formula, symmetry, method, remark, magnetic moment per formula unit [μB]
ThSnS₃, "Pnma, no. 62", r2SCAN+rVV10, -, 0.00
AgCuOsCl6, P-31c, r2SCAN meta-GGA, -, 0.00
Ca4CuO5, I4/m, SCAN+rVV10, another spin order may be lower, 1.0
Ba(O2)2, I41/amd, r2SCAN meta-GGA, the magnetic order is undecided, 2.0
Sc3HfSi8, Pmm2, r2SCAN meta-GGA, -, 0.00
Co₅Ru₃Al₂, "P4/mmm, no. 123", r2SCAN meta-GGA, -, 0.00
Ti₆Rh₂Al, "C2/m, no. 12", r2SCAN meta-GGA, -, 2.39
LuCo₂Ni, "P4/mmm, no. 123", r2SCAN meta-GGA, doubtful: it relaxed to a cell whose proportions differ from the given one's by over 8%; another spin order may be lower, 2.71
BaRh₂B₂, "I4/mmm, no. 139", r2SCAN meta-GGA, -, 0.00
Sb₂PoO₂, "C2/m, no. 12", r2SCAN+rVV10, -, 0.00
Cu₃Te₄Cl₄, "Cmce, no. 64", optB86b-vdW, -, 0.00
Pt₂SiP, "Pmn2₁, no. 31", r2SCAN meta-GGA, -, 0.00
MgFeSn₂O₆, "R3, no. 146", optB86b-vdW, another spin order may be lower, 4.05
Fe₃RhO₆, "Ia3̄, no. 206", r2SCAN+U, -, 0.00
Nb₃Al₂, "P4/mbm, no. 127", r2SCAN meta-GGA, -, 0.00
Y₆RhIr₅, "Cmmm, no. 65", r2SCAN meta-GGA, -, 0.00